DFT results

When ScTi [Pmma] is calculated with DFT-PBEsol, the volume of the unit cell (4 atoms) is 79.04 Å³ and the volume per atom is 19.76 Å³.
When Al4P2AsSb [I-4] is calculated with SOGGA, the cell volume is 365.5 Å³ and the number of formula units Z is 2.
We ran DFT-PBEsol on In3Ga3Al2N8 [R3m] and found that its unit-cell volume (hexagonal axes) is 606.3 Å³ and its number of atoms in the cell is 48.
When Cd4Sb3As [P21] is calculated with r2SCAN+rVV10, the unit cell volume is 439.0 Å³ and the number of formula units Z is 2.
We ran DFT (LDA) on PbZn5STe5 [P3m1] and found that its unit-cell volume (Z = 1) is 331.5 Å³ and its volume per atom is 27.62 Å³.
When FeIr6Au [P4/mmm] is calculated with MACE-MPA-0 (machine-learned potential), the unit cell volume (8 atoms) is 116.6 Å³.
We ran HISS on Be2ZnSe3 [Cc] and found that its conventional cell volume (Z = 4) is 449.0 Å³.
We ran PET-OMat-S (machine-learned potential) on Pb5Si4C3 [Pm] and found that its unit cell volume is 289.3 Å³, its number of atoms in the cell is 12 and its volume per atom is 24.10 Å³.
We ran DFT (r2SCAN) on Zr5Hg [P4/mmm] and found that its unit cell volume is 136.2 Å³ and its number of atoms in the cell is 6.
We ran r2SCAN+U on BaSrTiF6 [C2/m] and found that its conventional cell volume is 591.8 Å³ and its number of formula units Z is 4.
When RbScCr2O8 [Pnma] is calculated with DFT (r2SCAN), the unit-cell volume (Z = 4) is 739.7 Å³.
When α-ThC2 [C2/c] is calculated with DFT (r2SCAN), the unit-cell volume is 188.0 Å³, the number of atoms in the cell is 12 and the volume per atom is 15.67 Å³.
When NpNi2Si2 [I4/mmm] is calculated with DFT (r2SCAN), the unit cell volume (10 atoms) is 150.7 Å³ and the volume per atom is 15.07 Å³.
We ran DFT (r2SCAN) on TaNbAsBi [Pmm2] and found that its conventional cell volume (Z = 2) is 161.8 Å³ and its volume per atom is 20.22 Å³.
We ran SevenNet-0 (machine-learned potential) on InAl7As7P [Cm] and found that its cell volume is 760.9 Å³, its number of atoms in the cell is 32 and its volume per atom is 23.78 Å³.
When Pt3Te8 [R-3] is calculated with r2SCAN+rVV10, the unit cell volume (hexagonal axes, Z = 3) is 828.0 Å³.
When ordered Li3As0.5Sb0.5 [P-6m2] is calculated with TM, the cell volume V (8 atoms) is 137.7 Å³.
When Li4AgCu [Amm2] is calculated with DFT (r2SCAN), the volume of the unit cell is 182.0 Å³ and the number of atoms in the cell is 12.
We ran DFT-PBEsol on KLaHf2O6 [Amm2] and found that its cell volume V (20 atoms) is 272.6 Å³.
When CsHS [P21/m] is calculated with HSE12, the conventional cell volume is 190.1 Å³ and the number of atoms in the cell is 6.
We ran PET-MAD-S 1.6 (machine-learned potential) on MgCN2 [C2/m] and found that its conventional cell volume (Z = 2) is 87.09 Å³ and its volume per atom is 10.89 Å³.
When ZrWTiN2 [Cc] is calculated with MACE-MPA-0 (machine-learned potential), the volume of the unit cell is 244.3 Å³, the number of formula units Z is 4 and the volume per atom is 12.21 Å³.
We ran DFT (r2SCAN) on Ti6Sn2C [P-3m1] and found that its volume of the conventional unit cell is 148.1 Å³, its number of formula units Z is 1 and its volume per atom is 16.46 Å³.
We ran PBEsol+D3 on K2Li4BiAs [Pmm2] and found that its unit-cell volume (8 atoms) is 197.6 Å³.
When Pa2BeB10 [Pbam] is calculated with DFT (r2SCAN), the unit cell volume is 244.4 Å³ and the number of atoms in the cell is 26.
When NaLiTa2O6 [P4/mmm] is calculated with DFT (r2SCAN), the unit cell volume (10 atoms) is 122.5 Å³.
When Li3(N3)Br2 [C2/m] is calculated with DFT (r2SCAN), the unit-cell volume is 255.8 Å³ and the number of formula units Z is 2.
When LuInF4 [C2/c] is calculated with r2SCAN+SOC, the unit-cell volume is 425.8 Å³ and the number of formula units Z is 4.
When In2SeBr6 [I4/m] is calculated with hybrid DFT (HSE06), the cell volume is 586.4 Å³ and the number of formula units Z is 2.
We ran hybrid DFT (HSE06) on Cs2KSnOF5 [I4mm] and found that its unit-cell volume is 403.9 Å³, its number of formula units Z is 2 and its volume per atom is 20.19 Å³.
We ran MACE-MPA-0 (machine-learned potential) on ZnB2SiO6 [R-3] and found that its cell volume (hexagonal axes) is 257.6 Å³, its number of atoms in the cell is 30 and its volume per atom is 8.588 Å³.
We ran DFT-PBEsol on Nb3Au [Pm-3n] and found that its volume of the unit cell (8 atoms) is 138.2 Å³ and its volume per atom is 17.28 Å³.